First-principles data

1. monoclinic VMn2Na2Te6 (C2/m): r2SCAN+rVV10 volume of the conventional unit cell (Z = 2) 611.4 Å³, volume per atom 27.79 Å³